{"compound": "monoclinic La2Zn2Ge", "space_group": "C2/m, no. 12", "method": "DFT-r2SCAN", "cell volume per atom [Å3/atom]": 25}
{"compound": "amorphous Si37B33Al30 oxide", "method": "r2SCAN+rVV10", "remark": "a learned potential made the glass", "mass density [g/cm^3]": 2.31}